{"compound": "Rb2MnCl4F2", "space_group": "I4/mmm", "method": "r²SCAN+U+rVV10", "hole effective mass in the ab plane [mₑ]": 0.95}
{"compound": "CsUTeO6", "space_group": "Imma", "method": "r2SCAN meta-GGA", "effective mass of electrons along the crystallographic a axis [mₑ]": 1.5, "c-axis electron effective mass [mₑ]": 1.6, "b-axis electron effective mass [mₑ]": 1.6}